Computed values

At the DFT-r2SCAN level, the NiP/Si (111) interface shows an areal energy density of the interface of 1.02 J/m2.
According to DFT (LDA), Ca3MgO4 [Cmmm] (-1.6% uniaxial strain along [001]) has a theoretical VBM–CBM gap of 3.70 eV.
According to DFT-r2SCAN, Au2In [Cmc21] has a theoretical energy gap including spin-orbit interaction of 0.00 eV.
According to DFT-r2SCAN, BaSr2MoN4 [Pmn21] has a Sr quadrupolar coupling constant CQ (absolute value) of 29.9 MHz, a maximum strontium nuclear quadrupole resonance (NQR) frequency of 4.96 MHz, a Vzz at the Mo nucleus of 6.61 ×10²¹ V/m², a molybdenum electric field gradient (EFG) asymmetry parameter of 0.33, a Mo quadrupolar coupling constant CQ (absolute value) of 3.52 MHz and a maximum molybdenum nuclear quadrupole resonance (NQR) frequency of 1.03 MHz.
At the r²SCAN+rVV10 level, GaSe2 [P-1] shows a 4s-projected electron count per Ga site in the occupied bands of 1.1, an occupied Ga 4s band centre relative to the VBM of -7.67 eV, a 4p-projected electron count per Ga site in the occupied bands of 1.7, a 4p-projected electron count per Se site in the occupied bands of 4.3 and an occupied Se 4p band centre relative to the VBM of -3.26 eV.
At the DFT-r2SCAN level, HoCo3Ga2 [P6/mmm] shows a partial DOS of Ho 5d states at EF per eV and Ho atom of 0.35, a partial DOS of Co 3d states at EF per eV and Co atom of 0.70, a partial DOS of Ga 4s states at EF per eV and Ga atom of 0.020 and a partial DOS of Ga 4p states at EF per eV and Ga atom of 0.23.
According to DFT-r2SCAN, Cs2NbF6 [C2/m] has an energy above the ground-state hull of 0.0 meV/atom, an E_coh per atom of 4.73 eV atom⁻¹ and a ρ of 4.53 g/cm³.
According to DFT-r2SCAN, Cd4OS3 [P-43m] has a bulk modulus K of 69 GPa.
At the PET-OMat-S (machine-learned potential) level, Mg2Hf2Sc [I4/mmm] shows a G_Hill of 32.84 GPa, a Young's modulus (Voigt–Reuss–Hill average) of 84.33 GPa, an elastic stiffness coefficient c11 of 106.5 GPa, an elastic stiffness coefficient c12 of 38.59 GPa, an elastic stiffness coefficient c13 of 50.87 GPa and an elastic stiffness coefficient c33 of 91.97 GPa.
At the DFT-r2SCAN level, Pd6Ag5Bi [Cmmm] shows a DOS at EF with SOC of 0.31 per eV per atom.
According to DFT-r2SCAN, Li4RhSiO6 [C2] has a Bader partial charge averaged over Li sites of 0.90 e, a Bader partial charge averaged over Rh sites of 1.54 e, a Bader partial charge averaged over Si sites of 3.30 e and a Bader partial charge averaged over O sites of -1.41 e.
At the DFT-r2SCAN level, YSc4Rh5 [P4/mmm] shows a 400–700 nm absorption cross section per volume of a sphere in water in the small-particle limit of 23 μm²/μm³ and a 700–1350 nm absorption cross section per volume of a sphere in water in the small-particle limit of 5.9 μm²/μm³.
At the r²SCAN+SOC level, La2MgZnS5 [Cmc21] shows a spin-orbit-induced spin splitting in the valence band of 0.00 meV and a conduction-band spin splitting of 0.00 meV.
According to DFT-r2SCAN, Cd2PaNpO8 [Cmmm] has a Vzz at the Cd nucleus of 3.53 ×10²¹ V/m², a cadmium electric field gradient (EFG) asymmetry parameter of 0.11, a Vzz at the Pa nucleus of 65.9 ×10²¹ V/m², a protactinium electric field gradient (EFG) asymmetry parameter of 0.30, a Vzz at the Np nucleus of -83.3 ×10²¹ V/m² and a neptunium electric field gradient (EFG) asymmetry parameter of 0.02.
According to r²SCAN+rVV10, RbTlS [P3m1] has a 4p-projected electron count per Rb site in the occupied bands of 6.0, an occupied Rb 4p band centre relative to the VBM of -10.98 eV, a 6s-projected electron count per Tl site in the occupied bands of 1.7, an occupied Tl 6s band centre relative to the VBM of -4.53 eV, a 6p-projected electron count per Tl site in the occupied bands of 1.3 and a 3p-projected electron count per S site in the occupied bands of 4.9.
According to DFT-r2SCAN, Fe2Pd6Pt [P21/c] has a μ_0M_s of 0.78 T and a P(EF) of -57 %.
According to DFT-r2SCAN, BaBiMgF7 [P21/c] has a hole effective mass along the b axis of 4.2 m0, a hole effective mass at 16° from the c axis of 4.6 m0 and a hole eff. mass (16° from bc-plane normal) of 13 m0.
At the r²SCAN+D3(BJ) level, C2H3AgClN [P21/m] (at 3 GPa) shows a hole effective mass mh* harmonically averaged over directions of 1.828 m0.
At the r²SCAN+rVV10 level, a Fm-3m Au (111)/Pnma Pd3B (001) junction shows a work per unit area to separate the interface into two free surfaces of 2.54 J/m2, a closest atomic contact across the interface of 2.22 Å and a CPD of 0.297 eV.
At the DFT-r2SCAN level, Nb2FePtSn2 [I-42d] shows a one-dimensional rms displacement of Nb atoms at 298 K of 0.062 Å, a one-dimensional rms displacement of Fe atoms at 298 K of 0.064 Å, a one-dimensional rms displacement of Pt atoms at 298 K of 0.060 Å and a one-dimensional rms displacement of Sn atoms at 298 K of 0.065 Å.
At the DFT-r2SCAN level, ScHfCoNi [F-43m] shows a C11 of 222 GPa, a C12 of 79.2 GPa and a C44 of 65.8 GPa.
At the DFT-HSE06 level, Ni6SnSe2 [I4mm] shows a theoretical VBM–CBM gap of 0.00 eV.
According to r²SCAN+rVV10, RaPb2P2 [R-3m] has a bulk modulus divided by modulus of rigidity of 1.60, a longitudinal speed of sound of 3.01 km s⁻¹, a transverse speed of sound of 1.76 km s⁻¹, a mean sound speed of 1.95 km s⁻¹, a ΘD of 185 K and a minimal lattice thermal conductivity (k_min) of 0.37 W m⁻¹ K⁻¹.
At the r²SCAN+rVV10 level, the (01-15) face of silver orthoborate (Ag3BO3) [R-3c] shows a surface energy of 0.73 J/m2.